Simulation summary

Within r2SCAN+rVV10, AgSb₂Se₃Cl (space group C2/m) is found to have a mass density of 5.67 g cm⁻³, an E_hull (compound itself excluded from the hull) of 21 meV/atom and a cohesive energy (E_coh) of 2.99 eV/atom.

VMnAs (space group Amm2) was studied in DFT (r2SCAN), where its formation enthalpy equals -0.39 eV/atom.

SbTeBr (space group Pnma) was studied in r2SCAN+D4, where its net magnetization equals 0.00 Bohr magnetons per atom.

Within r2SCAN+U, YbCrTeO₆ (space group P2₁2₁2) is found to have a mass density of 6.97 g cm⁻³ and an E_hull (compound itself excluded from the hull) of 13 meV/atom.

Within r2SCAN+U, BaLaCoO₄ (space group P2₁) is found to have an average volume per atom of 14.6 Å³ per atom.

Mn₂Fe₆O₁₁ (space group C2/m) was studied in DFT (r2SCAN), where its net magnetization equals 0.02 Bohr magnetons per atom.

Within DFT-LDA, La₂PSe (space group P4/mmm) is found to have an average volume per atom of 26.4 Å³ per atom.

GeSiAs2 (space group P63/mmc) was studied in r2SCAN+rVV10, where its mass density equals 4.46 g cm⁻³, its E_hull (compound itself excluded from the hull) equals 22 meV/atom and its cohesive energy (E_coh) equals 3.81 eV/atom.